Computed values

HfNF (P2₁/c) by r²SCAN -> √⟨u_a²⟩ of F at 298 K 0.082 angstrom, rms displacement u_rms of F along [010] at T = 298 K 0.111 angstrom, u_rms of F along c at 298 K 0.116 angstrom
RuBe₂ (P6₃/mmc) by r²SCAN -> u_rms of Ru along c at 298 K 0.056 angstrom, √⟨u_⊥c²⟩ of Ru at 298 K 0.057 angstrom, u_rms of Be along c at 298 K 0.074 angstrom, √⟨u_⊥c²⟩ of Be at 298 K 0.074 angstrom
Ba2HOBr (P3m1) by r²SCAN+rVV10 -> u_rms of Br along c at 298 K 0.114 angstrom, √⟨u_⊥c²⟩ of Br at 298 K 0.135 angstrom
HfMoO₄ (C2/m) by r²SCAN+U -> √⟨u_a²⟩ of O at 298 K 0.078 angstrom, rms displacement u_rms of O along [010] at T = 298 K 0.078 angstrom, u_rms of O along c at 298 K 0.067 angstrom
Na₂SrMg(PO₄)₂ (C2/c) by r²SCAN -> √⟨u_a²⟩ of Na at 298 K 0.124 angstrom, rms displacement u_rms of Na along [010] at T = 298 K 0.119 angstrom, u_rms of Na along c at 298 K 0.103 angstrom, √⟨u_a²⟩ of Sr at 298 K 0.116 angstrom, rms displacement u_rms of Sr along [010] at T = 298 K 0.093 angstrom, u_rms of Sr along c at 298 K 0.072 angstrom
Zr2TiO6 (P42/mnm) by r²SCAN -> u_rms of Zr along c at 298 K 0.059 angstrom, √⟨u_⊥c²⟩ of Zr at 298 K 0.079 angstrom, u_rms of Ti along c at 298 K 0.064 angstrom, √⟨u_⊥c²⟩ of Ti at 298 K 0.086 angstrom, u_rms of O along c at 298 K 0.070 angstrom, √⟨u_⊥c²⟩ of O at 298 K 0.080 angstrom
Al₂Te₅ (I4/m) by r²SCAN+rVV10 -> u_rms of Al along c at 298 K 0.097 angstrom, √⟨u_⊥c²⟩ of Al at 298 K 0.121 angstrom, u_rms of Te along c at 298 K 0.107 angstrom, √⟨u_⊥c²⟩ of Te at 298 K 0.115 angstrom
Ag2GeF6 (P21/c) by r²SCAN -> √⟨u_a²⟩ of Ag at 298 K 0.183 angstrom, rms displacement u_rms of Ag along [010] at T = 298 K 0.205 angstrom, u_rms of Ag along c at 298 K 0.198 angstrom, √⟨u_a²⟩ of Ge at 298 K 0.165 angstrom, rms displacement u_rms of Ge along [010] at T = 298 K 0.167 angstrom, u_rms of Ge along c at 298 K 0.167 angstrom
BaS3 (P21212) by r²SCAN+rVV10 -> √⟨u_a²⟩ of Ba at 298 K 0.101 angstrom, rms displacement u_rms of Ba along [010] at T = 298 K 0.126 angstrom, u_rms of Ba along c at 298 K 0.125 angstrom, √⟨u_a²⟩ of S at 298 K 0.148 angstrom, rms displacement u_rms of S along [010] at T = 298 K 0.117 angstrom, u_rms of S along c at 298 K 0.116 angstrom
BeS (P6₃mc) by r²SCAN -> u_rms of Be along c at 298 K 0.084 angstrom, √⟨u_⊥c²⟩ of Be at 298 K 0.084 angstrom, u_rms of S along c at 298 K 0.070 angstrom, √⟨u_⊥c²⟩ of S at 298 K 0.070 angstrom
IrPSe (Pca2₁) by r²SCAN -> √⟨u_a²⟩ of Ir at 298 K 0.047 angstrom, rms displacement u_rms of Ir along [010] at T = 298 K 0.048 angstrom, u_rms of Ir along c at 298 K 0.047 angstrom, √⟨u_a²⟩ of P at 298 K 0.055 angstrom, rms displacement u_rms of P along [010] at T = 298 K 0.055 angstrom, u_rms of P along c at 298 K 0.055 angstrom
LaPd₂Ga₂ (P4/nmm) by r²SCAN -> u_rms of La along c at 298 K 0.108 angstrom, √⟨u_⊥c²⟩ of La at 298 K 0.116 angstrom, u_rms of Pd along c at 298 K 0.121 angstrom, √⟨u_⊥c²⟩ of Pd at 298 K 0.127 angstrom, u_rms of Ga along c at 298 K 0.119 angstrom, √⟨u_⊥c²⟩ of Ga at 298 K 0.125 angstrom
NaTl3Cu4Te2O12 (C2/m) by r²SCAN -> √⟨u_a²⟩ of Na at 298 K 0.113 angstrom, rms displacement u_rms of Na along [010] at T = 298 K 0.147 angstrom, u_rms of Na along c at 298 K 0.111 angstrom, √⟨u_a²⟩ of Tl at 298 K 0.175 angstrom, rms displacement u_rms of Tl along [010] at T = 298 K 0.211 angstrom, u_rms of Tl along c at 298 K 0.186 angstrom
Ba₂YFeO₅ (P2₁/c) by r²SCAN+U -> √⟨u_a²⟩ of Fe at 298 K 0.071 angstrom, rms displacement u_rms of Fe along [010] at T = 298 K 0.071 angstrom, u_rms of Fe along c at 298 K 0.077 angstrom, √⟨u_a²⟩ of O at 298 K 0.104 angstrom, rms displacement u_rms of O along [010] at T = 298 K 0.113 angstrom, u_rms of O along c at 298 K 0.108 angstrom
Cr2UO6 (P-31m) by r²SCAN+U -> u_rms of Cr along c at 298 K 0.058 angstrom, √⟨u_⊥c²⟩ of Cr at 298 K 0.055 angstrom, u_rms of U along c at 298 K 0.044 angstrom, √⟨u_⊥c²⟩ of U at 298 K 0.050 angstrom, u_rms of O along c at 298 K 0.075 angstrom, √⟨u_⊥c²⟩ of O at 298 K 0.072 angstrom
Ca₂MnFeO₅ (Pnma) by r²SCAN+U -> √⟨u_a²⟩ of Ca at 298 K 0.094 angstrom, rms displacement u_rms of Ca along [010] at T = 298 K 0.078 angstrom, u_rms of Ca along c at 298 K 0.086 angstrom, √⟨u_a²⟩ of Mn at 298 K 0.055 angstrom, rms displacement u_rms of Mn along [010] at T = 298 K 0.083 angstrom, u_rms of Mn along c at 298 K 0.056 angstrom
NZP-type BaZr₄(PO₄)₆ by r²SCAN -> u_rms of Ba along c at 298 K 0.068 angstrom, √⟨u_⊥c²⟩ of Ba at 298 K 0.214 angstrom, u_rms of Zr along c at 298 K 0.064 angstrom, √⟨u_⊥c²⟩ of Zr at 298 K 0.073 angstrom, u_rms of P along c at 298 K 0.076 angstrom, √⟨u_⊥c²⟩ of P at 298 K 0.075 angstrom
YNiGe₂ (Cmcm) by r²SCAN -> √⟨u_a²⟩ of Ge at 298 K 0.094 angstrom, rms displacement u_rms of Ge along [010] at T = 298 K 0.078 angstrom, u_rms of Ge along c at 298 K 0.079 angstrom
K₆CoS₄ (P6₃mc) by r²SCAN+rVV10 -> u_rms of K along c at 298 K 0.153 angstrom, √⟨u_⊥c²⟩ of K at 298 K 0.143 angstrom, u_rms of Co along c at 298 K 0.118 angstrom, √⟨u_⊥c²⟩ of Co at 298 K 0.108 angstrom, u_rms of S along c at 298 K 0.128 angstrom, √⟨u_⊥c²⟩ of S at 298 K 0.122 angstrom
LaCoSeO₆ (P312) by r²SCAN+U -> u_rms of La along c at 298 K 0.062 angstrom, √⟨u_⊥c²⟩ of La at 298 K 0.082 angstrom, u_rms of Co along c at 298 K 0.067 angstrom, √⟨u_⊥c²⟩ of Co at 298 K 0.056 angstrom, u_rms of Se along c at 298 K 0.063 angstrom, √⟨u_⊥c²⟩ of Se at 298 K 0.056 angstrom
Zn₂SnSiAs₄ (I-4) by r²SCAN -> u_rms of As along c at 298 K 0.089 angstrom, √⟨u_⊥c²⟩ of As at 298 K 0.089 angstrom
Tb3CuSnS7 (P63) by r²SCAN -> u_rms of Tb along c at 298 K 0.105 angstrom, √⟨u_⊥c²⟩ of Tb at 298 K 0.095 angstrom, u_rms of Cu along c at 298 K 0.170 angstrom, √⟨u_⊥c²⟩ of Cu at 298 K 0.096 angstrom, u_rms of Sn along c at 298 K 0.079 angstrom, √⟨u_⊥c²⟩ of Sn at 298 K 0.099 angstrom
PtSe (P4₂/mmc) by r²SCAN -> u_rms of Pt along c at 298 K 0.070 angstrom, √⟨u_⊥c²⟩ of Pt at 298 K 0.090 angstrom, u_rms of Se along c at 298 K 0.068 angstrom, √⟨u_⊥c²⟩ of Se at 298 K 0.085 angstrom
BaCoV2O8 (P-3) by r²SCAN+U -> u_rms of Ba along c at 298 K 0.087 angstrom, √⟨u_⊥c²⟩ of Ba at 298 K 0.112 angstrom, u_rms of Co along c at 298 K 0.078 angstrom, √⟨u_⊥c²⟩ of Co at 298 K 0.067 angstrom, u_rms of V along c at 298 K 0.081 angstrom, √⟨u_⊥c²⟩ of V at 298 K 0.074 angstrom
GaTaO₄ (Cmmm) by r²SCAN -> √⟨u_a²⟩ of O at 298 K 0.070 angstrom, rms displacement u_rms of O along [010] at T = 298 K 0.075 angstrom, u_rms of O along c at 298 K 0.065 angstrom
K₂Co(SeO₄)₂·2H₂O (P-1) by r²SCAN+U -> √⟨u_a²⟩ of K at 298 K 0.162 angstrom, rms displacement u_rms of K along [010] at T = 298 K 0.126 angstrom, u_rms of K along c at 298 K 0.148 angstrom, √⟨u_a²⟩ of Co at 298 K 0.092 angstrom, rms displacement u_rms of Co along [010] at T = 298 K 0.106 angstrom, u_rms of Co along c at 298 K 0.108 angstrom
CsNdS₂ (R-3m) by r²SCAN+rVV10 -> u_rms of Cs along c at 298 K 0.114 angstrom, √⟨u_⊥c²⟩ of Cs at 298 K 0.138 angstrom, u_rms of Nd along c at 298 K 0.098 angstrom, √⟨u_⊥c²⟩ of Nd at 298 K 0.085 angstrom, u_rms of S along c at 298 K 0.098 angstrom, √⟨u_⊥c²⟩ of S at 298 K 0.097 angstrom
InPO₄·H₂O (P-1) by r²SCAN -> √⟨u_a²⟩ of In at 298 K 0.074 angstrom, rms displacement u_rms of In along [010] at T = 298 K 0.077 angstrom, u_rms of In along c at 298 K 0.074 angstrom, √⟨u_a²⟩ of H at 298 K 0.141 angstrom, rms displacement u_rms of H along [010] at T = 298 K 0.139 angstrom, u_rms of H along c at 298 K 0.217 angstrom
Y₂Co(SO₄)₂(TeO₃)₂ (P-1) by r²SCAN+U -> √⟨u_a²⟩ of O at 298 K 0.118 angstrom, rms displacement u_rms of O along [010] at T = 298 K 0.110 angstrom, u_rms of O along c at 298 K 0.108 angstrom
Ag₂Sc₂HfS₆ (P-31m) by r²SCAN -> u_rms of Ag along c at 298 K 0.113 angstrom, √⟨u_⊥c²⟩ of Ag at 298 K 0.222 angstrom, u_rms of Sc along c at 298 K 0.100 angstrom, √⟨u_⊥c²⟩ of Sc at 298 K 0.088 angstrom, u_rms of Hf along c at 298 K 0.109 angstrom, √⟨u_⊥c²⟩ of Hf at 298 K 0.085 angstrom
Ba(NH3)(BH4)2 (Pnma) by r²SCAN -> √⟨u_a²⟩ of N at 298 K 0.163 angstrom, rms displacement u_rms of N along [010] at T = 298 K 0.208 angstrom, u_rms of N along c at 298 K 0.183 angstrom, √⟨u_a²⟩ of H at 298 K 0.242 angstrom, rms displacement u_rms of H along [010] at T = 298 K 0.279 angstrom, u_rms of H along c at 298 K 0.266 angstrom
wolframite-type MgWO₄ (P2/c) by r²SCAN -> √⟨u_a²⟩ of Mg at 298 K 0.075 angstrom, rms displacement u_rms of Mg along [010] at T = 298 K 0.082 angstrom, u_rms of Mg along c at 298 K 0.077 angstrom, √⟨u_a²⟩ of W at 298 K 0.065 angstrom, rms displacement u_rms of W along [010] at T = 298 K 0.058 angstrom